First-principles data

Ni(111)/Ca-terminated CaTiO$_{3}$(010) stack by r2SCAN+rVV10 (remark: this method failed a lab check: a work of adhesion's change between two substrates) => work of separation 1.19 J/m², work of adhesion (at most twice the metal's surface energy) 1.19 J/m², contact angle 121 degrees
P-3m1 PtTe$_{2}$(0001)/P-4m2 AlInAs$_{2}$(100) [zincblende (110)] stack by r2SCAN+rVV10 (remark: this method failed a lab check: work of separation) => work of separation 0.30 J/m²
P-3m1 Sb2Te(0001) on R-3m YOF(0001) by r2SCAN+rVV10 (remark: this method failed a lab check: work of separation) => work of separation 0.24 J/m²
Pb(111)/anatase-structured TiO$_{2}$(001) stack by r2SCAN+rVV10 (remark: this method failed a lab check: a work of adhesion's change between two substrates) => work of separation 0.500 J/m², work of adhesion (at most twice the metal's surface energy) 0.499 J/m², contact angle 85.9 degrees